VCrGaC [P-3m1] was studied in DFT (r2SCAN), where its worst-axis ρ_0λ equals 75.8 ×10⁻¹⁶ Ω m².
TiMn3 [Cm] was studied in DFT (r2SCAN), where its worst-axis ρ_0λ equals 69.6 ×10⁻¹⁶ Ω m².